Computed values

| Compound | Space group | System | Theory | Result |
|---|---|---|---|---|
| tetragonal Al2Mo3 | P4/mbm | - | rev-vdW-DF2 | density of states within about 0.2 eV of the Fermi level 0.831 states/eV per atom |
| orthorhombic Ca5Cu | Pmma | - | DFT-r2SCAN | formation energy 0.01 eV per atom |
| MgB2O4 | C2/c | - | DFT-HSE06 | theoretical band gap 8.75 eV |
| monoclinic La2NaO6W | P2_1/c | - | r2SCAN+U | Neel temperature 4.3 K; mean field temperature 6.1 K; Curie Weiss temperature 3.5 K; magnon bandwidth 5.6 meV; fastest magnon speed 1.0 km/s; slowest magnon speed 0.41 km/s |
| rhombohedral CdGaSSb | R3m | - | HSE06+SOC | undoped Seebeck coefficient (a, 600 K) 112 μV/K; undoped Seebeck coefficient (a, 900 K) 68 μV/K; undoped Seebeck coefficient (c, 600 K) -674 μV/K; undoped Seebeck coefficient (c, 900 K) -501 μV/K |
| rhombohedral BaBiO3 | - | (11-20) surface, terminated by O over O and O, from the bulk band edges | DFT-r2SCAN | surface electron affinity 4.42 eV |
| langasite-type Ba3Ga3O14Si2Ta | - | carriers: holes | DFT-HSE06 | hole mass in HSE06, in the lightest direction 2.02 mₑ; hole mass in HSE06, in the heaviest direction 15.41 mₑ; assured density-of-states mass of the holes in HSE06 5.60 mₑ; complexity factor of the holes in HSE06 1.9; assured complexity factor of the holes in HSE06 1.9; least vertical distance from the holes' band to the next, near its edge, in HSE06 0.03 eV |
| Ba2Ag2Te3 | C2/m | - | r2SCAN+rVV10 | mean Bader basin volume (Ag) 23.2 Å³; mean Bader basin volume (Ba) 28.5 Å³; mean Bader basin volume (Te) 42.6 Å³ |